Simulation summary

We ran DFT-HSE06 on C₁₁H₁₁ClN₂O₆S (P1̄, no. 2) and found that its theoretical VBM–CBM gap is 4.24 eV.
We ran DFT-r2SCAN on CoNiPt (Cmcm) and found that its theoretical VBM–CBM gap is 0.00 eV.